First-principles data

r2SCAN+U gives orthorhombic HoFeO3 an electron density of states mass of 3.3 m_e, an effective density of conduction states at 300 K of 1.5e+20 per cm³, a distance to the next conduction band of its spin of 0.01 eV, a hole mass of 3.0 m_e, a hole density of states mass of 3.9 m_e and an effective density of valence states at 300 K of 1.9e+20 per cm³.
r2SCAN+U gives AgNiScF6 (P-31c, trigonal) an electron density of states mass of 0.40 m_e, an effective density of conduction states at 300 K of 6.4e+18 per cm³, a distance to the next conduction band of its spin of 0.40 eV, a distance to the conduction bottom of the other spin of 0.06 eV, a hole mass of 13 m_e and a hole density of states mass of 21 m_e.
r²SCAN gives LiNbSe3 (Cc) an electron density of states mass of 4.0 m_e, an effective density of conduction states at 300 K of 2e+20 per cm³, a distance to the next conduction band of 0.07 eV, a hole mass of 0.88 m_e, a hole density of states mass of 0.91 m_e and an effective density of valence states at 300 K of 2.2e+19 per cm³.
r2SCAN+rVV10 predicts that C11H10O2 (P-1, triclinic) has an electron density of states mass of 11 m_e, an effective density of conduction states at 300 K of 8.8e+20 per cm³, a distance to the next conduction band of 0.08 eV, a hole mass of 6.2 m_e, a hole density of states mass of 11 m_e and an effective density of valence states at 300 K of 9.3e+20 per cm³.